Ca$_{3}$IrN$_{3}$ (Cmcm, no. 63) / DFT (r2SCAN) / D(E$_{F}$) with spin-orbit interaction 0.37 per eV per atom / cohesion energy calculated with SO coupling 4.69 eV atom⁻¹
In$_{4}$SbSe$_{3}$ (I4/mmm, no. 139) / r2SCAN+rVV10 / D(E$_{F}$) with spin-orbit interaction 0.34 per eV per atom
Y$_{2}$MgIr$_{4}$Ga$_{3}$ (P$\bar{4}$m2, no. 115) / DFT (r2SCAN) / D(E$_{F}$) with spin-orbit interaction 0.44 per eV per atom
Fe3Ni2Ir (Cmmm) / DFT (r2SCAN) / D(E$_{F}$) with spin-orbit interaction 0.76 per eV per atom / cohesion energy calculated with SO coupling 4.97 eV atom⁻¹
YPt$_{6}$Cu (P4/mmm, no. 123) / DFT (r2SCAN) / D(E$_{F}$) with spin-orbit interaction 0.92 per eV per atom / cohesion energy calculated with SO coupling 5.39 eV atom⁻¹
Ba2Ge2Bi (Cmmm) / r2SCAN+rVV10 / D(E$_{F}$) with spin-orbit interaction 0.42 per eV per atom
VPd$_{6}$Au (P4/mmm, no. 123) / DFT (r2SCAN) / D(E$_{F}$) with spin-orbit interaction 0.99 per eV per atom
CrPd6Au3 (P21/m) / DFT (r2SCAN) / D(E$_{F}$) with spin-orbit interaction 0.88 per eV per atom
PbAcCu$_{2}$F$_{8}$ (I$\bar{4}$, no. 82) / r2SCAN+U / D(E$_{F}$) with spin-orbit interaction 0.85 per eV per atom
U$_{2}$CoC$_{2}$H (Immm, no. 71) / DFT (r2SCAN) / D(E$_{F}$) with spin-orbit interaction 0.97 per eV per atom
InTa4S8 (P63/mmc) / DFT (r2SCAN) / D(E$_{F}$) with spin-orbit interaction 0.39 per eV per atom
MnPdTe4 (C2/m) / r2SCAN+rVV10 / D(E$_{F}$) with spin-orbit interaction 0.41 per eV per atom
Zr5Pb3Ge (P63/mcm) / DFT (r2SCAN) / D(E$_{F}$) with spin-orbit interaction 0.56 per eV per atom
Ti$_{2}$Ni$_{9}$Sb (P4/mmm, no. 123) / DFT (r2SCAN) / D(E$_{F}$) with spin-orbit interaction 0.38 per eV per atom
Pd$_{2}$AuGa (Fmmm, no. 69) / DFT (r2SCAN) / D(E$_{F}$) with spin-orbit interaction 0.14 per eV per atom
YIr$_{2}$Al$_{4}$ (Pnma, no. 62) / DFT (r2SCAN) / D(E$_{F}$) with spin-orbit interaction 0.50 per eV per atom / cohesion energy calculated with SO coupling 5.32 eV atom⁻¹
NbMnRuIr (F$\bar{4}$3m, no. 216) / DFT (r2SCAN) / D(E$_{F}$) with spin-orbit interaction 0.16 per eV per atom / cohesion energy calculated with SO coupling 5.98 eV atom⁻¹
Y$_{6}$PdTe$_{2}$ (Pnma, no. 62) / r2SCAN+rVV10 / D(E$_{F}$) with spin-orbit interaction 0.63 per eV per atom